DFT results

r2SCAN predicts that FePd<sub>4</sub>Au (Pmmm, orthorhombic) has a cell volume of 89.97 Å³ and a number of formula units Z of 1.
r2SCAN gives Si<sub>2</sub>GeSn (Cm, monoclinic) a cell volume (8 atoms) of 155.8 Å³ and a volume per atom of 19.47 Å³.